DFT results

Within GGA-PBE, cubic CsO4Cl (space group F-43m) is found to have a volume of the conventional unit cell of 528.2 Å³, a number of atoms in the cell of 24 and a volume per atom of 22.01 Å³.

Be2MgTe4Zn (space group Pc) was studied in r²SCAN, where its volume of the conventional unit cell equals 426.1 Å³ and its number of atoms in the cell equals 16.